Computed values

Calculations on BaAg2Ge2 [I4/mmm] with r²SCAN yield an rms vibrational amplitude of barium along a single axis at T = 0 K of 0.038 Å, an rms vibrational amplitude of silver along a single axis at T = 0 K of 0.047 Å and an rms vibrational amplitude of germanium along a single axis at T = 0 K of 0.045 Å. Calculations on SrTc2O8 [R-3] with r²SCAN yield an rms vibrational amplitude of strontium along a single axis at T = 0 K of 0.045 Å, an rms vibrational amplitude of technetium along a single axis at T = 0 K of 0.042 Å and an rms vibrational amplitude of oxygen along a single axis at T = 0 K of 0.072 Å. With r²SCAN, we obtain for La2GeS5 [P21/c] an rms vibrational amplitude of lanthanum along a single axis at T = 0 K of 0.038 Å, an rms vibrational amplitude of germanium along a single axis at T = 0 K of 0.041 Å and an rms vibrational amplitude of sulfur along a single axis at T = 0 K of 0.054 Å. With r2SCAN+rVV10, we obtain for Cs3RbK2Bi2 [P3m1] an rms vibrational amplitude of cesium along a single axis at T = 0 K of 0.056 Å, an rms vibrational amplitude of rubidium along a single axis at T = 0 K of 0.065 Å, an rms vibrational amplitude of potassium along a single axis at T = 0 K of 0.077 Å and an rms vibrational amplitude of bismuth along a single axis at T = 0 K of 0.045 Å. Calculations on Ca2TaMoO6 [P21/c] with r2SCAN+U yield an rms vibrational amplitude of calcium along a single axis at T = 0 K of 0.048 Å, an rms vibrational amplitude of tantalum along a single axis at T = 0 K of 0.026 Å, an rms vibrational amplitude of molybdenum along a single axis at T = 0 K of 0.030 Å and an rms vibrational amplitude of oxygen along a single axis at T = 0 K of 0.056 Å. Calculations on ZnMnCr4Se8 [F-43m] with r²SCAN yield an rms vibrational amplitude of zinc along a single axis at T = 0 K of 0.047 Å, an rms vibrational amplitude of manganese along a single axis at T = 0 K of 0.047 Å, an rms vibrational amplitude of chromium along a single axis at T = 0 K of 0.042 Å and an rms vibrational amplitude of selenium along a single axis at T = 0 K of 0.040 Å. With r2SCAN+rVV10, we obtain for Cs4Au6S5 [P31m] an rms vibrational amplitude of cesium along a single axis at T = 0 K of 0.052 Å, an rms vibrational amplitude of gold along a single axis at T = 0 K of 0.043 Å and an rms vibrational amplitude of sulfur along a single axis at T = 0 K of 0.060 Å. Calculations on CaP6N12H4 [Cmce] with r²SCAN yield an rms vibrational amplitude of calcium along a single axis at T = 0 K of 0.050 Å, an rms vibrational amplitude of phosphorus along a single axis at T = 0 K of 0.038 Å, an rms vibrational amplitude of nitrogen along a single axis at T = 0 K of 0.054 Å and an rms vibrational amplitude of hydrogen along a single axis at T = 0 K of 0.141 Å. With r²SCAN, we obtain for NdOF [Pnma] an rms vibrational amplitude of neodymium along a single axis at T = 0 K of 0.032 Å, an rms vibrational amplitude of oxygen along a single axis at T = 0 K of 0.054 Å and an rms vibrational amplitude of fluorine along a single axis at T = 0 K of 0.068 Å. Calculations on La2MgNbO6 [P21/c] with r²SCAN yield an rms vibrational amplitude of lanthanum along a single axis at T = 0 K of 0.034 Å, an rms vibrational amplitude of magnesium along a single axis at T = 0 K of 0.048 Å, an rms vibrational amplitude of niobium along a single axis at T = 0 K of 0.032 Å and an rms vibrational amplitude of oxygen along a single axis at T = 0 K of 0.058 Å. Calculations on HgCdSe2 [P3m1] with r2SCAN+rVV10 yield an rms vibrational amplitude of mercury along a single axis at T = 0 K of 0.051 Å, an rms vibrational amplitude of cadmium along a single axis at T = 0 K of 0.049 Å and an rms vibrational amplitude of selenium along a single axis at T = 0 K of 0.047 Å. Calculations on Cu2BeGeSe4 [I-42m] with r²SCAN yield an rms vibrational amplitude of copper along a single axis at T = 0 K of 0.051 Å, an rms vibrational amplitude of beryllium along a single axis at T = 0 K of 0.072 Å, an rms vibrational amplitude of germanium along a single axis at T = 0 K of 0.041 Å and an rms vibrational amplitude of selenium along a single axis at T = 0 K of 0.041 Å. With r2SCAN+rVV10, we obtain for anti-Ruddlesden-Popper Ca4Sb2O [I4/mmm] an rms vibrational amplitude of calcium along a single axis at T = 0 K of 0.053 Å, an rms vibrational amplitude of antimony along a single axis at T = 0 K of 0.039 Å and an rms vibrational amplitude of oxygen along a single axis at T = 0 K of 0.070 Å. Calculations on AgCuPtO4 [C2/m] with r²SCAN yield an rms vibrational amplitude of silver along a single axis at T = 0 K of 0.040 Å, an rms vibrational amplitude of copper along a single axis at T = 0 K of 0.038 Å, an rms vibrational amplitude of platinum along a single axis at T = 0 K of 0.026 Å and an rms vibrational amplitude of oxygen along a single axis at T = 0 K of 0.053 Å. With r²SCAN, we obtain for monoclinic perovskite BiScO3 an rms vibrational amplitude of bismuth along a single axis at T = 0 K of 0.032 Å, an rms vibrational amplitude of scandium along a single axis at T = 0 K of 0.041 Å and an rms vibrational amplitude of oxygen along a single axis at T = 0 K of 0.060 Å. Calculations on CdBeTe2 [Pmc21] with r2SCAN+rVV10 yield an rms vibrational amplitude of cadmium along a single axis at T = 0 K of 0.046 Å, an rms vibrational amplitude of beryllium along a single axis at T = 0 K of 0.074 Å and an rms vibrational amplitude of tellurium along a single axis at T = 0 K of 0.040 Å. Calculations on baryte (BaSO4) with r²SCAN yield an rms vibrational amplitude of barium along a single axis at T = 0 K of 0.040 Å, an rms vibrational amplitude of sulfur along a single axis at T = 0 K of 0.045 Å and an rms vibrational amplitude of oxygen along a single axis at T = 0 K of 0.067 Å. Calculations on La3TiSb5 [P63/mcm] with r2SCAN+rVV10 yield an rms vibrational amplitude of lanthanum along a single axis at T = 0 K of 0.037 Å, an rms vibrational amplitude of titanium along a single axis at T = 0 K of 0.047 Å and an rms vibrational amplitude of antimony along a single axis at T = 0 K of 0.038 Å. Calculations on Ba4SnSb4 [P42/nmc] with r2SCAN+rVV10 yield an rms vibrational amplitude of barium along a single axis at T = 0 K of 0.044 Å, an rms vibrational amplitude of tin along a single axis at T = 0 K of 0.039 Å and an rms vibrational amplitude of antimony along a single axis at T = 0 K of 0.044 Å. With r²SCAN, we obtain for Bi4Ti3O12 [Cc] an rms vibrational amplitude of bismuth along a single axis at T = 0 K of 0.034 Å, an rms vibrational amplitude of titanium along a single axis at T = 0 K of 0.039 Å and an rms vibrational amplitude of oxygen along a single axis at T = 0 K of 0.060 Å. Calculations on MgSnBi2 [I-42d] with r2SCAN+rVV10 yield an rms vibrational amplitude of magnesium along a single axis at T = 0 K of 0.067 Å, an rms vibrational amplitude of tin along a single axis at T = 0 K of 0.044 Å and an rms vibrational amplitude of bismuth along a single axis at T = 0 K of 0.042 Å. Calculations on Zn2As2O7 [C2/c] with r²SCAN yield an rms vibrational amplitude of zinc along a single axis at T = 0 K of 0.044 Å, an rms vibrational amplitude of arsenic along a single axis at T = 0 K of 0.036 Å and an rms vibrational amplitude of oxygen along a single axis at T = 0 K of 0.062 Å. With r²SCAN, we obtain for Rb2MnH5 [P4/mmm] an rms vibrational amplitude of rubidium along a single axis at T = 0 K of 0.057 Å, an rms vibrational amplitude of manganese along a single axis at T = 0 K of 0.052 Å and an rms vibrational amplitude of hydrogen along a single axis at T = 0 K of 0.155 Å. Calculations on TlSbTe2 [R-3m] with r2SCAN+rVV10 yield an rms vibrational amplitude of thallium along a single axis at T = 0 K of 0.045 Å, an rms vibrational amplitude of antimony along a single axis at T = 0 K of 0.046 Å and an rms vibrational amplitude of tellurium along a single axis at T = 0 K of 0.041 Å.